Nb2RhTe6 in C2/m / r²SCAN+rVV10 / E_above_hull: 66 meV atom⁻¹ / crystal binding energy relative to isolated atoms: 4.28 eV atom⁻¹ / N(E_F): 0.46 per eV per atom / unenhanced Sommerfeld coefficient γ: 9.81 mJ/(mol K²) / volumetric mass density: 7.35 g cm⁻³ / ΔE_f with SOC: -0.462 eV atom⁻¹
Ga5Ni3Ca2 in Ibam / r2SCAN meta-GGA / E_above_hull: 35 meV atom⁻¹ / crystal binding energy relative to isolated atoms: 3.72 eV atom⁻¹ / N(E_F): 0.43 per eV per atom / unenhanced Sommerfeld coefficient γ: 10.2 mJ/(mol K²) / volumetric mass density: 6.02 g cm⁻³
ScY2Si2 in Immm / r2SCAN meta-GGA / E_above_hull: 47 meV atom⁻¹ / crystal binding energy relative to isolated atoms: 5.10 eV atom⁻¹ / N(E_F): 0.44 per eV per atom / unenhanced Sommerfeld coefficient γ: 5.25 mJ/(mol K²) / volumetric mass density: 4.12 g cm⁻³
Pd12P5 in I4/m / r2SCAN meta-GGA / E_above_hull: 65 meV atom⁻¹ / crystal binding energy relative to isolated atoms: 4.33 eV atom⁻¹ / N(E_F): 0.45 per eV per atom / unenhanced Sommerfeld coefficient γ: 18.0 mJ/(mol K²) / volumetric mass density: 9.56 g cm⁻³
Cu3Au-type InZr3 / r2SCAN meta-GGA / E_above_hull: 0.0 meV atom⁻¹ / crystal binding energy relative to isolated atoms: 5.17 eV atom⁻¹ / N(E_F): 0.70 per eV per atom / unenhanced Sommerfeld coefficient γ: 6.64 mJ/(mol K²) / volumetric mass density: 7.25 g cm⁻³
ZnAu3Ba2Sb4 in P-4m2 / r²SCAN+rVV10 / E_above_hull: 30 meV atom⁻¹ / crystal binding energy relative to isolated atoms: 3.53 eV atom⁻¹ / N(E_F): 0.21 per eV per atom / unenhanced Sommerfeld coefficient γ: 4.9 mJ/(mol K²) / volumetric mass density: 8.95 g cm⁻³ / ΔE_f with SOC: -0.655 eV atom⁻¹
Mo2Y3N6 in I4/mmm / r2SCAN meta-GGA / E_above_hull: 127 meV atom⁻¹ / crystal binding energy relative to isolated atoms: 5.97 eV atom⁻¹ / N(E_F): 0.33 per eV per atom / unenhanced Sommerfeld coefficient γ: 8.6 mJ/(mol K²) / volumetric mass density: 6.26 g cm⁻³
PbAuLa in P6_3/mmc / r2SCAN meta-GGA / E_above_hull: 101 meV atom⁻¹ / crystal binding energy relative to isolated atoms: 4.17 eV atom⁻¹ / N(E_F): 0.18 per eV per atom / unenhanced Sommerfeld coefficient γ: 1.32 mJ/(mol K²) / volumetric mass density: 10.82 g cm⁻³ / ΔE_f with SOC: -0.791 eV atom⁻¹
Sc4Pt5In in P4/mmm / r2SCAN meta-GGA / E_above_hull: 33 meV atom⁻¹ / crystal binding energy relative to isolated atoms: 5.86 eV atom⁻¹ / N(E_F): 0.44 per eV per atom / unenhanced Sommerfeld coefficient γ: 10.5 mJ/(mol K²) / volumetric mass density: 11.89 g cm⁻³ / ΔE_f with SOC: -1.136 eV atom⁻¹
L10 HgPd / r2SCAN meta-GGA / E_above_hull: 0.0 meV atom⁻¹ / crystal binding energy relative to isolated atoms: 2.51 eV atom⁻¹ / N(E_F): 0.25 per eV per atom / unenhanced Sommerfeld coefficient γ: 1.16 mJ/(mol K²) / volumetric mass density: 14.57 g cm⁻³ / ΔE_f with SOC: -0.257 eV atom⁻¹; vs measured: density 14.88 g/cm³ (potarite, measured on natural mineral), formation enthalpy -11.3 kcal/mol, or -0.245 eV/atom
InPt9Ni2 in P4/mmm / r2SCAN meta-GGA / E_above_hull: 24 meV atom⁻¹ / crystal binding energy relative to isolated atoms: 5.42 eV atom⁻¹ / N(E_F): 1.06 per eV per atom / unenhanced Sommerfeld coefficient γ: 29.9 mJ/(mol K²) / volumetric mass density: 18.44 g cm⁻³ / ΔE_f with SOC: -0.169 eV atom⁻¹
SrLaAu2Ge2 in Imm2 / r2SCAN meta-GGA / E_above_hull: 19 meV atom⁻¹ / crystal binding energy relative to isolated atoms: 4.23 eV atom⁻¹ / N(E_F): 0.51 per eV per atom / unenhanced Sommerfeld coefficient γ: 7.20 mJ/(mol K²) / volumetric mass density: 8.62 g cm⁻³ / ΔE_f with SOC: -0.865 eV atom⁻¹
Li6Tl3In in P21/m / r2SCAN meta-GGA / E_above_hull: 18 meV atom⁻¹ / crystal binding energy relative to isolated atoms: 2.09 eV atom⁻¹ / N(E_F): 0.30 per eV per atom / unenhanced Sommerfeld coefficient γ: 7.0 mJ/(mol K²) / volumetric mass density: 6.59 g cm⁻³ / ΔE_f with SOC: -0.309 eV atom⁻¹
In3AgY2 in P3m1 / r2SCAN meta-GGA / E_above_hull: 0.0 meV atom⁻¹ / crystal binding energy relative to isolated atoms: 3.62 eV atom⁻¹ / N(E_F): 0.17 per eV per atom / unenhanced Sommerfeld coefficient γ: 2.46 mJ/(mol K²) / volumetric mass density: 7.03 g cm⁻³
Nb2Mo3 in I4/mmm / r2SCAN meta-GGA / E_above_hull: 0.0 meV atom⁻¹ / crystal binding energy relative to isolated atoms: 6.08 eV atom⁻¹ / N(E_F): 0.52 per eV per atom / unenhanced Sommerfeld coefficient γ: 6.15 mJ/(mol K²) / volumetric mass density: 9.55 g cm⁻³; vs measured: Nb0.4Mo0.6 (alloy, bcc, Im-3m): Sommerfeld coefficient 1.62 mJ/(mol K²)
Au2PdGa in P4/mmm / r2SCAN meta-GGA / E_above_hull: 98 meV atom⁻¹ / crystal binding energy relative to isolated atoms: 3.68 eV atom⁻¹ / N(E_F): 0.52 per eV per atom / unenhanced Sommerfeld coefficient γ: 4.84 mJ/(mol K²) / volumetric mass density: 14.64 g cm⁻³ / ΔE_f with SOC: -0.242 eV atom⁻¹